First-principles data

r²SCAN gives LaOs4As12 (Im-3) a shortest Os–As bond length of 2.46 angstrom and a shortest La–As bond length of 3.25 angstrom. r²SCAN predicts that Sr2MgIr2 (Immm) (remark: metallic, and in good metals electrons carry most of the heat) has a B/G of 2.64, a longitudinal elastic wave velocity (vl) of 3.58 km s⁻¹, a shear-wave speed cs of 1.79 km s⁻¹, an average acoustic velocity of 2.01 km s⁻¹, a Debye temperature of 208 K and a minimum lattice thermal conductivity of 0.48 W/(m·K). r²SCAN predicts that GdFeB4 (Pbam) has a ΔHf of -0.54 eV per atom. HSE06 gives TaOs2In (Fm-3m) a lowest optical-branch frequency at the BZ center (negative for an imaginary mode) of 139.9 cm^-1. r2SCAN+rVV10 predicts that PtTe (R-3m) has an elastic shear modulus of 9.1 GPa, an E of 25.7 GPa, a Poisson's coefficient ν of 0.42, a crystallographic density Dx of 11 g/cm³, a bulk modulus −V(∂P/∂V) of 47.8 GPa and a universal elastic anisotropy (AU) of 23. r2SCAN+rVV10 predicts that Ca4Se3S (P2/c) (at 300 K) has a 50% thermal conductivity accumulation frequency at 100 nm grain size of 84 cm^-1 and a 90% thermal conductivity accumulation frequency at 100 nm grain size of 145 cm^-1. r2SCAN+D4 predicts that a neutral N interstitial in Ba2AuIn3Al4 (P-4m2) (30-atom cell) has a density of states within about 0.4 eV of the Fermi energy of 0.328 states/eV per atom. r2SCAN+rVV10 gives NaLaSe2 (R-3m) a lattice vibrational free energy at 50 K of 22 meV/atom, a lattice vibrational free energy at 100 K of 17 meV/atom, a lattice vibrational free energy at 200 K of -8 meV/atom, a lattice vibrational free energy at 298 K of -44 meV/atom, a lattice vibrational free energy at 600 K of -199 meV/atom and a lattice vibrational free energy at 1000 K of -464 meV/atom. r2SCAN+rVV10 with HSE06 band edges predicts that an I4/mmm K2MgH4(001)/P21/c La2Si2O7(001) junction has a valence-band edge of K2MgH4 above that of La2Si2O7 of 2.04 eV and a conduction-band edge of K2MgH4 above that of La2Si2O7 of -0.31 eV. r²SCAN predicts that Ca2Mg3Pd2 (C2/m) has a shortest Mg–Pd bond length of 2.72 angstrom and a shortest Ca–Pd bond length of 3.04 angstrom. a dielectric-dependent hybrid + SOC gives the KNbO3/CaZrO3 heterojunction, coherently strained to (001)-oriented KTaO3 a valence-band edge of KNbO3 above that of CaZrO3 of 0.508 eV, a theoretical band gap of KNbO3 of 2.902 eV and a theoretical band gap of CaZrO3 of 6.178 eV. r²SCAN predicts that Ni3Cu2Ga (Cmmm) (under uniaxial strain of +3% in the [001] direction) has a longest Ga bond length in the first coordination shell of 2.578 angstrom and an average transverse strain of -1.297 %. r2SCAN+rVV10 predicts that europium-151 Mössbauer spectra of BaEuMgTe3 (Cmcm) has a chemical isomer shift of europium with respect to EuF3 of -12.0 mm/s, a Mössbauer quadrupole coupling of europium of 1.81 mm/s, a principal EFG component Vzz at the Eu site of 1.44 ×10²¹ V/m² and an EFG asymmetry (Eu) of 0.33. r²SCAN predicts that the (001) surface of LiMn31Si8B12 (Pm) has a molecular N2 adsorption energy (DFT, r2SCAN) of -1.32 eV. r²SCAN gives europium-151 Mössbauer spectra of SrEuAg2S2F2 (P4mm) a chemical isomer shift of europium with respect to EuF3 of -12.7 mm/s, a Mössbauer quadrupole coupling of europium of 6.97 mm/s, a principal EFG component Vzz at the Eu site of 5.55 ×10²¹ V/m² and an EFG asymmetry (Eu) of 0.00. r2SCAN+rVV10 gives the (010) surface of HgBe2Te3 (Pmn21) a surface ionization potential of 4.91 eV.